At the r2SCAN+rVV10 level, the 237Np Mössbauer spectrum of NpU<sub>3</sub>Rb<sub>3</sub>S<sub>8</sub> [R-3m] shows a Np isomer shift relative to NpAl<sub>2</sub> of 16 mm/s.